[r2SCAN meta-GGA] PZT 25/75 (Pb4ZrTi3O12) (space group I4mm): computed band gap of the nonpolar reference structure = 2.33 eV